## La2TbAg (space group Imm2)
HSE03 results
remark: not the ground state
density of states within about 0.2 eV of the Fermi level: 0.971 states/eV per atom
spin polarisation near the Fermi level: -4.69 %
largest spin moment on one atom: 6.209 μB

## Fm-3m PaN(110) on F-43m InAs(110)
r2SCAN+rVV10 results
shortest distance across: 2.94 Å
interface dipole: -1.68 eV

## PbMnIn4S8 (space group R3m)
DFT (r2SCAN) results
volume: 24.0 Å³ per atom

## CuMnIn2Se4 (space group I-42m)
r2SCAN+rVV10 results
states at the Fermi level: 0.43 per eV per atom